Q: What does r2SCAN give for Y3Pd5 (Cmcm)?
A: The E_f is -0.9 eV per atom.

Task: estimate the PBEsol result for Ga₆InSb₇ (#160).
Answer: E_f -0.1 eV per atom

Q: What does r2SCAN give for Zn₄Cu₄Sr₃ (#71)?
A: The E_f is -0.1 eV per atom.

Task: estimate the r²SCAN+U result for HfGeVO₆ (#13).
Answer: E_f -2.7 eV per atom

Task: estimate the r2SCAN result for AlGaTa₄B₂ (#187).
Answer: E_f -0.5 eV per atom

Task: estimate the r2SCAN result for Nb₃WC₄ (#187).
Answer: E_f -0.2 eV per atom

Q: What does LAK give for ReSTe (#216) (remark: doubtful: it includes the strain energy of another functional's geometry)?
A: The E_f is -0.4 eV per atom.

Task: estimate the r²SCAN+rVV10 result for Ca4SnBiH (Cmcm).
Answer: E_f -0.9 eV per atom

Q: What does LDA give for ScHBrI (R3m)?
A: The E_f is -1.7 eV per atom.

Task: estimate the r2SCAN result for AlPtHfLi (#216).
Answer: E_f -0.6 eV per atom

Task: estimate the r²SCAN+rVV10 result for NbOF₃ (#39).
Answer: E_f -3.3 eV per atom

Task: estimate the PET-OMAD-S (machine-learned potential) result for MgAg2SnSe4 (I-42m).
Answer: E_f -0.4 eV per atom